DFT results

- Mn4AsP3 in Pmm2: r²SCAN bulk modulus K 68 GPa
- intermetallic ZrTi$_2$In$_5$ in I4/mmm: r²SCAN DOS at E$_F$ 0.45 per eV per atom
- vanadium molybdenum silicide (VMo$_2$Si$_6$) in C222: r²SCAN magnetization M 0.0 μB per atom
- ordered HfS$_{0.5}$Se$_{1.5}$ in P2/m, 2D sheet, 2-layer slab: PET-OMat-S+D3(BJ) (machine-learned potential) cleavage energy 0.4 J/m2
- MgMoO$_4$·H$_2$O in P-1, point defect Li$_{\mathrm{Mg}}$: HSE E(1+/1−) - E$_{VBM}$ 1.74 eV, E$_{CBM}$ - E(1+/1−) 3.95 eV
- intermetallic Ta$_4$Nb$_5$Rh$_2$ in C2/m: r²SCAN single-crystal elastic constant C11 323 GPa, single-crystal elastic constant C12 169 GPa, single-crystal elastic constant C13 146 GPa, single-crystal elastic constant C22 302 GPa, single-crystal elastic constant C23 150 GPa, single-crystal elastic constant C33 318 GPa
- Zr$_4$SnC$_2$Se in P-6m2: GGA-PBEsol bulk modulus K 148 GPa
- KAlH4P4O14 in P-1: r²SCAN+rVV10 theoretical band gap E$_g$ 6.5 eV
- NdCu2In in Fm-3m: r²SCAN 450 nm reflectance 45 %, 550 nm reflectance 54 %, 633 nm reflectance 50 %, 650 nm reflectance 49 %
- NiCl6F2 in C2/m: HSE theoretical band gap E$_g$ 0.0 eV
- Ta–Ti–O glass (18.2 at.% Ta, 12.1 at.% Ti and 69.7 at.% O): r²SCAN+rVV10 (remark: a learned potential made the glass) harmonic phonon specific heat at 100 K 0.147 kJ/(kg K), harmonic phonon specific heat at 150 K 0.224 kJ/(kg K), harmonic phonon specific heat at 200 K 0.285 kJ/(kg K), harmonic phonon specific heat at 250 K 0.331 kJ/(kg K), harmonic phonon specific heat at 300 K 0.366 kJ/(kg K), harmonic phonon specific heat at 400 K 0.411 kJ/(kg K)
- potassium thallium titanium bromide (KTl$_2$TiBr$_6$) in P-1: r²SCAN+U+rVV10 magnetization M 0.1 μB per atom
- chromium palladium telluride (CrPd$_6$Te$_2$) in I4mm: r²SCAN magnetization M 0.0 μB per atom
- indium chromium selenide (InCr$_5$Se$_8$) in Cm: r²SCAN density 5.48 g/cm3
- intermetallic BaCuAl$_6$ in P4/mmm: r²SCAN Eliashberg coupling constant λ 0.34, percentage of the electron-phonon coupling constant λ from the three lowest branches 19 %, superconducting transition temperature 0.00 K, anisotropic superconducting transition temperature 0.11 K, renormalized Sommerfeld coefficient γ$_0$(1 + λ$_{ep}$) 7.9 mJ/(K² mol of formula units), density of states at the Fermi level for both spins 0.31 per eV per atom
- yttrium cobalt nickel arsenide (YCoNiAs$_2$) in P4/nmm: r²SCAN density of states within about 0.2 eV of the Fermi energy 0.452 states/eV per atom
- C$_6$H$_{12}$CuN$_2$O$_8$ in P-1: r²SCAN+D3(BJ) theoretical band gap E$_g$ 1.6 eV
- Ge0.90625Sn0.09375/Si0.21875Ge0.75Sn0.03125 on Ge(001): HSE06 + spin-orbit coupling barrier height for electrons going from Ge$_{0.90625}$Sn$_{0.09375}$ to Si$_{0.21875}$Ge$_{0.75}$Sn$_{0.03125}$ 0.064 eV, barrier height for holes going from Ge$_{0.90625}$Sn$_{0.09375}$ to Si$_{0.21875}$Ge$_{0.75}$Sn$_{0.03125}$ 0.316 eV, theoretical band gap of Ge$_{0.90625}$Sn$_{0.09375}$ 0.459 eV, theoretical band gap of Si$_{0.21875}$Ge$_{0.75}$Sn$_{0.03125}$ 0.838 eV
- barium indium arsenide (BaIn$_2$As$_2$) in P2/m, free carriers (electrons): r²SCAN + spin-orbit coupling (remark: The undoped crystal's own electrons and holes change the coefficient by 10 μV/K or more up to 10¹⁸ per cm³ at 900 K, and the second set's often at heavier doping and lower temperature too. Those values hang on the gap, and on giving electrons and holes the same relaxation time. r2SCAN usually makes a gap too narrow. HSE06 gives these bands a gap of 0.67 eV) absolute Seebeck coefficient S(T = 300 K) at doping level N = 1e+18 cm⁻³ -240 uV/K, absolute Seebeck coefficient S(T = 300 K) at doping level N = 1e+19 cm⁻³ -91 uV/K, absolute Seebeck coefficient S(T = 300 K) at doping level N = 1e+20 cm⁻³ -41 uV/K
- cobalt manganese oxide (CoMnO$_4$) in C2/c: r²SCAN+U magnetization M 0.0 μB per atom
- NiSbF in Pmn21: r²SCAN theoretical band gap E$_g$ 0.0 eV
- HgGa$_4$As$_4$Se in R3m: HSE theoretical direct band gap 0.896 eV
- ordered Mg$_{0.75}$Hg$_{0.25}$Te in P-43m: r²SCAN highest Γ-point phonon frequency of the simulation cell 266.0 cm-1
- magnesium scandium titanium sulfide (MgScTiS$_4$) in Imma: r²SCAN formation energy -1.8 eV atom⁻¹
- GeSeS glass (atomic ratio Ge:Se:S = 10:57:33): r²SCAN+rVV10 (remark: a learned potential made the glass) harmonic phonon specific heat at 500 K 0.385 kJ/(kg K), harmonic phonon specific heat at 600 K 0.388 kJ/(kg K)
- calcium zinc platinum oxide (CaZn$_3$Pt$_4$O$_{12}$) in Im-3: r²SCAN formation energy -1.1 eV atom⁻¹
- calcium indium iodide (CaInI$_3$) in Pnma: HSE theoretical band gap E$_g$ 3.6 eV
- niobium arsenide (Nb$_3$As) in P4$_2$/n, (001)-oriented surface, top layer 2 Nb, then NbAs: r²SCAN electron work function 3.5 eV
- HfSiO4 in I41/amd, F on O's site next to a vacancy of Si: HSE (remark: F_O–v_Si can rearrange into a lower defect; shallow levels aren't counted) minimum stable charge -3 e
- yttrium palladium germanide (Y$_2$PdGe$_2$) in C2/m: r²SCAN principal component of the electric field gradient at the palladium site 5.74 ×10²¹ V/m², electric field gradient asymmetry η at the palladium nucleus 0.12, magnitude of e²qQ/h at the Pd site 91.6 MHz, maximum palladium nuclear quadrupole resonance (NQR) frequency 27.4 MHz
- YHBrI, neutral point defect v$_{\mathrm{Y}}$ in a sheet, supercell of 36 atoms: HSE theoretical widest gap in the density of states around E$_F$ 2.103 eV, theoretical gap between the highest occupied and lowest unoccupied levels 1.340 eV, net μ$_{spin}$ per cell 3 μB
- TiNb2Sn in P42/mmc: r²SCAN Ti 3d partial density of states at the Fermi level per eV per Ti atom 1.35, Nb 4d partial density of states at the Fermi level per eV per Nb atom 1.32, Sn 5s partial density of states at the Fermi level per eV per Sn atom 0.026, Sn 5p partial density of states at the Fermi level per eV per Sn atom 0.25